Ca2P2Se6 (P21/c); DFT (r2SCAN); maximum directional lattice thermal conductivity at room temperature from the Boltzmann transport equation with r2SCAN: 0.99 W m-1 K-1
Ga4SnSb2Se (I-42m); r2SCAN+rVV10; maximum directional lattice thermal conductivity at room temperature from the Boltzmann transport equation with r2SCAN: 11.65 W m-1 K-1
chalcopyrite MgGeP2; DFT (r2SCAN); maximum directional lattice thermal conductivity at room temperature from the Boltzmann transport equation with r2SCAN: 25.86 W m-1 K-1; r2SCAN isotope effect P = (κ_pure − κ_nat)/κ_nat on the lattice thermal conductivity at room temperature: 5.6 %
Lu2HfO5 (Cmcm), temperature: 300; DFT (r2SCAN); maximum directional lattice thermal conductivity at room temperature from the Boltzmann transport equation with r2SCAN: 14.86 W m-1 K-1; isotopically pure average lattice thermal conductivity at room temperature (r2SCAN, BTE): 12.18 W m-1 K-1; proportion of heat-carrying phonon scattering due to four-phonon interactions in an r2SCAN BTE calculation at room temperature: 5.6 %; phonon mean free path at which the normalized cumulative κ_L reaches 0.5 (BTE with r2SCAN, T = 300 K): 66.5 nm; r2SCAN-BTE κ_l ∥ a at room temperature: 12.79 W m-1 K-1; component of the lattice thermal conductivity tensor along b at room temperature (DFT-r2SCAN, BTE): 8.85 W m-1 K-1
KNaMg2Si4O10F2 (C2/m); DFT (r2SCAN); maximum directional lattice thermal conductivity at room temperature from the Boltzmann transport equation with r2SCAN: 11.71 W m-1 K-1
Ba2Zr7O16 (R-3); DFT (r2SCAN); maximum directional lattice thermal conductivity at room temperature from the Boltzmann transport equation with r2SCAN: 5.94 W m-1 K-1
KY2AgO4 (P-3m1), temperature: 300; DFT (r2SCAN); maximum directional lattice thermal conductivity at room temperature from the Boltzmann transport equation with r2SCAN: 9.98 W m-1 K-1; isotopically pure average lattice thermal conductivity at room temperature (r2SCAN, BTE): 8.34 W m-1 K-1; proportion of heat-carrying phonon scattering due to four-phonon interactions in an r2SCAN BTE calculation at room temperature: 9.1 %; phonon mean free path at which the normalized cumulative κ_L reaches 0.5 (BTE with r2SCAN, T = 300 K): 24.1 nm; r2SCAN-BTE κ_l ∥ a at room temperature: 9.98 W m-1 K-1; component of the lattice thermal conductivity tensor along b at room temperature (DFT-r2SCAN, BTE): 9.98 W m-1 K-1
Ga4SnAs2Se (I-42m); r2SCAN+rVV10; maximum directional lattice thermal conductivity at room temperature from the Boltzmann transport equation with r2SCAN: 13.29 W m-1 K-1
LiTaO2 (P63/mmc), temperature: 300; DFT (r2SCAN); maximum directional lattice thermal conductivity at room temperature from the Boltzmann transport equation with r2SCAN: 35.94 W m-1 K-1; isotopically pure average lattice thermal conductivity at room temperature (r2SCAN, BTE): 26.78 W m-1 K-1; proportion of heat-carrying phonon scattering due to four-phonon interactions in an r2SCAN BTE calculation at room temperature: 8.0 %; phonon mean free path at which the normalized cumulative κ_L reaches 0.5 (BTE with r2SCAN, T = 300 K): 41.5 nm; r2SCAN-BTE κ_l ∥ a at room temperature: 35.94 W m-1 K-1; component of the lattice thermal conductivity tensor along b at room temperature (DFT-r2SCAN, BTE): 35.94 W m-1 K-1
SmN (Fm-3m); DFT (r2SCAN); maximum directional lattice thermal conductivity at room temperature from the Boltzmann transport equation with r2SCAN: 11.13 W m-1 K-1; r2SCAN isotope effect P = (κ_pure − κ_nat)/κ_nat on the lattice thermal conductivity at room temperature: 2.67 %
Au3ScO6 (C2/m), temperature: 300; DFT (r2SCAN); maximum directional lattice thermal conductivity at room temperature from the Boltzmann transport equation with r2SCAN: 10.61 W m-1 K-1; isotopically pure average lattice thermal conductivity at room temperature (r2SCAN, BTE): 7.22 W m-1 K-1; proportion of heat-carrying phonon scattering due to four-phonon interactions in an r2SCAN BTE calculation at room temperature: 19.1 %; phonon mean free path at which the normalized cumulative κ_L reaches 0.5 (BTE with r2SCAN, T = 300 K): 24.7 nm; r2SCAN-BTE κ_l ∥ a at room temperature: 7.97 W m-1 K-1; component of the lattice thermal conductivity tensor along b at room temperature (DFT-r2SCAN, BTE): 7.74 W m-1 K-1